DFT results

tetragonal IrNi4La2Sb3 (space group P-4m2)
functional: DFT-r2SCAN
plasma frequency: 2.55 eV
√⟨v_F²⟩: 2.54 ×10⁵ m/s
ρλ: 21.5 ×10⁻¹⁶ Ω m²
ħω_p,min: 1.15 eV
highest plasma frequency ωp in any direction: 3.02 eV
product of bulk resistivity and mean free path (ρ0λ) along the optimal axis: 15.8 ×10⁻¹⁶ Ω m²